compound, symmetry, functional, result
Ir2MnW, P4/mmm, r²SCAN, interband ε2 (0.5 eV) 28; interband ε2 (0.75 eV) 31; interband ε2 (1 eV) 29; interband ε2 (1.25 eV) 28; interband ε2 (1.5 eV) 29; interband ε2 (2 eV) 40
InPd4Sc2Y, R-3m, r²SCAN, interband ε2 (0.5 eV) 89; interband ε2 (0.75 eV) 45; interband ε2 (1 eV) 27; interband ε2 (1.25 eV) 16; interband ε2 (1.5 eV) 12; interband ε2 (2 eV) 7.7
AlTi3, Pmmn, r²SCAN, interband ε2 (0.5 eV) 67; interband ε2 (0.75 eV) 46; interband ε2 (1 eV) 39; interband ε2 (1.25 eV) 33; interband ε2 (1.5 eV) 27; interband ε2 (2 eV) 24
D023 Al3Hf, I4/mmm, r²SCAN, interband ε2 (3 eV) 18; interband ε2 (5 eV) 12
Ir3MgSr2As4, P-4m2, r²SCAN, interband ε2 (3 eV) 6.0; interband ε2 (5 eV) 7.5
Y2TaRu3, Cmmm, r²SCAN, interband ε2 (0.5 eV) 30; interband ε2 (0.75 eV) 23; interband ε2 (1 eV) 24; interband ε2 (1.25 eV) 26; interband ε2 (1.5 eV) 26; interband ε2 (2 eV) 19
Nb2AuSe4, P3m1, r2SCAN+rVV10, interband ε2 (3 eV) 11; interband ε2 (5 eV) 13
ordered Pd3Ga0.75Al0.25, P4/mmm, r²SCAN, interband ε2 (3 eV) 14; interband ε2 (5 eV) 6.0
PdBaP2, Cmcm, r²SCAN, interband ε2 (0.5 eV) 56; interband ε2 (0.75 eV) 35; interband ε2 (1 eV) 21; interband ε2 (1.25 eV) 13; interband ε2 (1.5 eV) 9.9; interband ε2 (2 eV) 7.5
Zn2Ir7La3, R-3m, r²SCAN, interband ε2 (3 eV) 14; interband ε2 (5 eV) 8.5
GaNbTa2, P4/mmm, r²SCAN, interband ε2 (0.5 eV) 51; interband ε2 (0.75 eV) 39; interband ε2 (1 eV) 36; interband ε2 (1.25 eV) 36; interband ε2 (1.5 eV) 36; interband ε2 (2 eV) 25
MgTaPt6, P4/mmm, r²SCAN, interband ε2 (0.5 eV) 14; interband ε2 (0.75 eV) 24; interband ε2 (1 eV) 29; interband ε2 (1.25 eV) 41; interband ε2 (1.5 eV) 37; interband ε2 (2 eV) 28
AgPdY, Cmcm, r²SCAN, interband ε2 (3 eV) 9.3; interband ε2 (5 eV) 6.4
InCuNiNb, F-43m, r²SCAN, interband ε2 (0.5 eV) 5.5; interband ε2 (0.75 eV) 17; interband ε2 (1 eV) 27; interband ε2 (1.25 eV) 30; interband ε2 (1.5 eV) 18; interband ε2 (2 eV) 21
Mg3Ca7, C2/m, r²SCAN, interband ε2 (0.5 eV) 83; interband ε2 (0.75 eV) 39; interband ε2 (1 eV) 23; interband ε2 (1.25 eV) 12; interband ε2 (1.5 eV) 8.1; interband ε2 (2 eV) 4.9
InCu5Ca, R-3m, r²SCAN, interband ε2 (3 eV) 9.3; interband ε2 (5 eV) 4.4
W2TaSi6, C222, r²SCAN, interband ε2 (3 eV) 21; interband ε2 (5 eV) 23
AgMg5Y4, C2/m, r²SCAN, interband ε2 (0.5 eV) 67; interband ε2 (0.75 eV) 45; interband ε2 (1 eV) 26; interband ε2 (1.25 eV) 21; interband ε2 (1.5 eV) 21; interband ε2 (2 eV) 14
Zn5Cu3Y2, P-4m2, r²SCAN, interband ε2 (0.5 eV) 117; interband ε2 (0.75 eV) 68; interband ε2 (1 eV) 34; interband ε2 (1.25 eV) 20; interband ε2 (1.5 eV) 13; interband ε2 (2 eV) 7.4
Mg7Pd2Ag, P3m1, r²SCAN, interband ε2 (0.5 eV) 124; interband ε2 (0.75 eV) 45; interband ε2 (1 eV) 34; interband ε2 (1.25 eV) 19; interband ε2 (1.5 eV) 10; interband ε2 (2 eV) 4.8
LaMg2AuGa, I4mm, r²SCAN, interband ε2 (3 eV) 8.3; interband ε2 (5 eV) 7.8
RuW2Ta2, I4/mmm, r²SCAN, interband ε2 (0.5 eV) 77; interband ε2 (0.75 eV) 46; interband ε2 (1 eV) 28; interband ε2 (1.25 eV) 34; interband ε2 (1.5 eV) 34; interband ε2 (2 eV) 30
InPd6Y12, Im-3, r²SCAN, interband ε2 (3 eV) 8.5; interband ε2 (5 eV) 6.6
NiS, P42/mnm, r²SCAN, interband ε2 (0.5 eV) 29; interband ε2 (0.75 eV) 35; interband ε2 (1 eV) 32; interband ε2 (1.25 eV) 34; interband ε2 (1.5 eV) 27; interband ε2 (2 eV) 12
In5NiLa, P4/mmm, r²SCAN, interband ε2 (0.5 eV) 55; interband ε2 (0.75 eV) 42; interband ε2 (1 eV) 35; interband ε2 (1.25 eV) 30; interband ε2 (1.5 eV) 33; interband ε2 (2 eV) 27
Ga4Ag6Sr, P-6m2, r²SCAN, interband ε2 (3 eV) 7.1; interband ε2 (5 eV) 5.1
HfZr2TiN4, P2/m, r²SCAN, interband ε2 (3 eV) 1.4; interband ε2 (5 eV) 4.9
Sn2GaCa2, P4/mbm, r²SCAN, interband ε2 (3 eV) 12; interband ε2 (5 eV) 6.1
Rh5NiCr2, I4/mmm, r²SCAN, interband ε2 (0.5 eV) 108; interband ε2 (0.75 eV) 59; interband ε2 (1 eV) 41; interband ε2 (1.25 eV) 40; interband ε2 (1.5 eV) 40; interband ε2 (2 eV) 35
AuAg2Mg2, C2/m, r²SCAN, interband ε2 (3 eV) 6.6; interband ε2 (5 eV) 3.1
IrCoMnW, Pmmm, r²SCAN, interband ε2 (0.5 eV) 39; interband ε2 (0.75 eV) 35; interband ε2 (1 eV) 37; interband ε2 (1.25 eV) 40; interband ε2 (1.5 eV) 40; interband ε2 (2 eV) 41
C14 Laves phase Tc2Y, -, r²SCAN, interband ε2 (3 eV) 18; interband ε2 (5 eV) 7.5